DFT results

- LiBe2GaSe4 (lithium beryllium gallium selenide) (#82): fully quasi-harmonic phonons in HSE06 (with r²SCAN's k-mesh correction) average linear thermal expansion coefficient at room temperature (HSE06, full QHA) 8.8 10⁻⁶/K